Q: What does r2SCAN+rVV10 give for C18H32MnN2O8P2 (P-1)?
A: The average partial charge on nitrogen by Bader partitioning is -1.35 e, the average partial charge on hydrogen by Bader partitioning is 0.15 e, the average partial charge on manganese by Bader partitioning is 1.58 e, the average partial charge on carbon by Bader partitioning is 0.05 e, the average partial charge on phosphorus by Bader partitioning is 3.61 e and the average partial charge on oxygen by Bader partitioning is -1.46 e.

Task: estimate the r²SCAN result for BaRhBN (P4/nmm).
Answer: average partial charge on barium by Bader partitioning 1.40 e, average partial charge on rhodium by Bader partitioning -0.34 e, average partial charge on boron by Bader partitioning 0.94 e and average partial charge on nitrogen by Bader partitioning -2.01 e